Simulation summary

Within DFT (r2SCAN), Sc3Zr3TaN8 (R-3m) is found to have a stiffness matrix element C11 of 451 GPa, a stiffness matrix element C12 of 113 GPa, a stiffness matrix element C13 of 107 GPa, a stiffness matrix element C33 of 393 GPa, a stiffness matrix element C44 of 152 GPa and a stiffness matrix element C14 of -3.2 GPa.
Within r²SCAN+rVV10, Y4AuTe2S (P2/m) is found to have a stiffness matrix element C46 of 20.5 GPa.
tetragonal lanthanum zinc silicide LaZn3Si (I4mm, #107) was studied in DFT (r2SCAN), where its stiffness matrix element C11 equals 151 GPa, its stiffness matrix element C12 equals 46.8 GPa, its stiffness matrix element C13 equals 59.0 GPa, its stiffness matrix element C33 equals 132 GPa, its stiffness matrix element C44 equals 74.0 GPa and its stiffness matrix element C66 equals 56.8 GPa.
SrLa8Ir5 (C2/m) was studied in DFT (r2SCAN), where its stiffness matrix element C46 equals 3.6 GPa.
Within DFT (r2SCAN), HfZr2As2 (P4/mbm) is found to have a stiffness matrix element C11 of 226 GPa, a stiffness matrix element C12 of 71.6 GPa, a stiffness matrix element C13 of 111 GPa, a stiffness matrix element C33 of 195 GPa, a stiffness matrix element C44 of 83.7 GPa and a stiffness matrix element C66 of 86.7 GPa.
Within r²SCAN+U, monoclinic silver manganese fluoride Ag2MnF5 (C2/c, #15) is found to have a stiffness matrix element C46 of -5.1 GPa.
Within DFT (r2SCAN), tetragonal intermetallic Ba5Mg4Ag4 (I4/m, #87) is found to have a stiffness matrix element C16 of 1.4 GPa.
monoclinic intermetallic Pd4AuIn (C2/m, #12) was studied in DFT (r2SCAN), where its stiffness matrix element C44 equals 44.8 GPa, its stiffness matrix element C55 equals 32.6 GPa, its stiffness matrix element C66 equals 51.6 GPa, its stiffness matrix element C15 equals 17.1 GPa, its stiffness matrix element C25 equals -20.5 GPa and its stiffness matrix element C35 equals -8.0 GPa.
orthorhombic intermetallic Zr2CoRh (Pmn21, #31) was studied in DFT (r2SCAN), where its stiffness matrix element C11 equals 206 GPa, its stiffness matrix element C12 equals 106 GPa, its stiffness matrix element C13 equals 135 GPa, its stiffness matrix element C22 equals 161 GPa, its stiffness matrix element C23 equals 126 GPa and its stiffness matrix element C33 equals 204 GPa.
Ba3Pd2Ge4 (C2/m) was studied in DFT (r2SCAN), where its stiffness matrix element C11 equals 81.4 GPa, its stiffness matrix element C12 equals 40.0 GPa, its stiffness matrix element C13 equals 36.7 GPa, its stiffness matrix element C22 equals 87.3 GPa, its stiffness matrix element C23 equals 45.0 GPa and its stiffness matrix element C33 equals 84.3 GPa.
Within DFT (r2SCAN), monoclinic Ba3SbO6 (P21/c, #14) is found to have a stiffness matrix element C44 of 31.4 GPa, a stiffness matrix element C55 of 26.4 GPa, a stiffness matrix element C66 of 42.0 GPa, a stiffness matrix element C15 of -8.1 GPa, a stiffness matrix element C25 of 14.4 GPa and a stiffness matrix element C35 of -10.3 GPa.
orthorhombic strontium zinc fluoride SrZnF4 (Cmc21, #36) was studied in DFT (r2SCAN), where its stiffness matrix element C44 equals 21.3 GPa, its stiffness matrix element C55 equals 45.5 GPa and its stiffness matrix element C66 equals 28.0 GPa.
Within r²SCAN+U, tetragonal magnesium nickel oxide MgNiO2 (I41/amd, #141) is found to have a stiffness matrix element C11 of 356 GPa, a stiffness matrix element C12 of 102 GPa, a stiffness matrix element C13 of 108 GPa, a stiffness matrix element C33 of 352 GPa, a stiffness matrix element C44 of 122 GPa and a stiffness matrix element C66 of 120 GPa.
Within r²SCAN+U, Ba2Ni(BO3)2 (C2/m) is found to have a stiffness matrix element C11 of 210 GPa, a stiffness matrix element C12 of 120 GPa, a stiffness matrix element C13 of 33.9 GPa, a stiffness matrix element C22 of 253 GPa, a stiffness matrix element C23 of 65.8 GPa and a stiffness matrix element C33 of 107 GPa.
Within DFT (r2SCAN), LaMg4Ru (Pmma) is found to have a stiffness matrix element C44 of 32.6 GPa, a stiffness matrix element C55 of 33.4 GPa and a stiffness matrix element C66 of 42.1 GPa.
Within DFT (r2SCAN), monoclinic AuAsOS (P21, #4) is found to have a stiffness matrix element C46 of 1.8 GPa.
Within DFT (r2SCAN), orthorhombic intermetallic TaIrAu (Imm2, #44) is found to have a stiffness matrix element C11 of 326 GPa, a stiffness matrix element C12 of 249 GPa, a stiffness matrix element C13 of 141 GPa, a stiffness matrix element C22 of 377 GPa, a stiffness matrix element C23 of 205 GPa and a stiffness matrix element C33 of 371 GPa.
Within r²SCAN+rVV10, orthorhombic aluminum chromium sulfide AlCrS3 (Cmc21, #36) is found to have a stiffness matrix element C44 of 8.3 GPa, a stiffness matrix element C55 of 47.7 GPa and a stiffness matrix element C66 of 15.5 GPa.
Within DFT (r2SCAN), orthorhombic yttrium cobalt sulfide Y2CoS (Cmcm, #63) is found to have a stiffness matrix element C11 of 144 GPa, a stiffness matrix element C12 of 47.1 GPa, a stiffness matrix element C13 of 68.7 GPa, a stiffness matrix element C22 of 128 GPa, a stiffness matrix element C23 of 42.2 GPa and a stiffness matrix element C33 of 150 GPa.
Within r²SCAN+rVV10, Tl2S5 (P212121) is found to have a stiffness matrix element C44 of 6.2 GPa, a stiffness matrix element C55 of 7.3 GPa and a stiffness matrix element C66 of 6.3 GPa.
orthorhombic intermetallic TaRu6Ga5 (Cmmm, #65) was studied in DFT (r2SCAN), where its stiffness matrix element C11 equals 385 GPa, its stiffness matrix element C12 equals 151 GPa, its stiffness matrix element C13 equals 172 GPa, its stiffness matrix element C22 equals 393 GPa, its stiffness matrix element C23 equals 172 GPa and its stiffness matrix element C33 equals 370 GPa.
orthorhombic intermetallic Sr3Zn3Ga2 (Cmcm, #63) was studied in DFT (r2SCAN), where its stiffness matrix element C11 equals 79.2 GPa, its stiffness matrix element C12 equals 27.2 GPa, its stiffness matrix element C13 equals 22.1 GPa, its stiffness matrix element C22 equals 66.3 GPa, its stiffness matrix element C23 equals 9.2 GPa and its stiffness matrix element C33 equals 63.3 GPa.
β-Ca3Al2N4 was studied in DFT (r2SCAN), where its stiffness matrix element C11 equals 215 GPa, its stiffness matrix element C12 equals 80.7 GPa, its stiffness matrix element C13 equals 78.2 GPa, its stiffness matrix element C22 equals 222 GPa, its stiffness matrix element C23 equals 67.8 GPa and its stiffness matrix element C33 equals 200 GPa.
hexagonal scandium silver telluride Sc6AgTe2 (P-62m, #189) was studied in DFT (r2SCAN), where its stiffness matrix element C11 equals 133 GPa, its stiffness matrix element C12 equals 59.0 GPa, its stiffness matrix element C13 equals 47.3 GPa, its stiffness matrix element C33 equals 108 GPa and its stiffness matrix element C44 equals 53.6 GPa.